We ran PET-OMat-S (machine-learned potential) on MoFe₂AuN (P4/mmm) and found that its elastic stiffness coefficient c44 is 56.48 GPa, its isotropic Poisson ratio (VRH) is 0.328, its longitudinal sound speed in the polycrystalline material is 4.972 km/s, its transverse sound velocity v_t of the polycrystalline aggregate is 2.517 km/s and its Debye temperature (elastic) is 360.0 K. We ran SevenNet-0 (machine-learned potential) on Rh₃Ag₂Cu₂ (I4mm) and found that its elastic stiffness coefficient c44 is 58.57 GPa, its isotropic Poisson ratio (VRH) is 0.367, its longitudinal sound speed in the polycrystalline material is 4.297 km/s, its transverse sound velocity v_t of the polycrystalline aggregate is 1.972 km/s and its Debye temperature (elastic) is 271.1 K.